DFT results

Q: What does PET-OMat-S (machine-learned potential) give for ordered Sr0.5Ca0.5 in Pm-3m?
A: The cell volume (2 atoms) is 95.12 Å³.

Q: What does PET-MAD-S 1.6 (machine-learned potential) give for Sr2CaSnTe4 in P2/m?
A: The cell volume (Z = 1) is 279.2 Å³ and the volume per atom is 34.90 Å³.

Q: What does r²SCAN+rVV10 give for Sb2O2ClF in P-1?
A: The cell volume is 226.0 Å³, the number of atoms in the cell is 12 and the volume per atom is 18.83 Å³.

Task: estimate the HSE06 result for TiSi in C2/c.
Answer: cell volume 116.5 Å³ and number of atoms in the cell 8

Task: estimate the r2SCAN result for Sc3TlC in Pm-3m.
Answer: cell volume 93.80 Å³ and number of formula units Z 1

Task: estimate the rev-vdW-DF2 result for CdCl2-type NiI2.
Answer: cell volume (hexagonal axes, 9 atoms) 253.7 Å³

Q: What does HSE06 give for Cs2AuCuSe2 in C2/m?
A: The cell volume (12 atoms) is 473.8 Å³.

Task: estimate the r²SCAN+rVV10 result for HgPdS2 in C2/m.
Answer: cell volume (8 atoms) 167.2 Å³

Q: What does PW91 give for fluorite SiO2?
A: The cell volume (12 atoms) is 95.70 Å³.

Task: estimate the r2SCAN result for ordered K0.5Li2.5Sn in R-3m.
Answer: cell volume (hexagonal axes) 549.6 Å³ and number of atoms in the cell 24

Q: What does WC give for CaB2O3F2 in P31m?
A: The cell volume (8 atoms) is 73.59 Å³ and the volume per atom is 9.199 Å³.

Task: estimate the rev-vdW-DF2 result for Ti2WAl3 in Cmmm.
Answer: cell volume 188.3 Å³, number of formula units Z 2 and volume per atom 15.69 Å³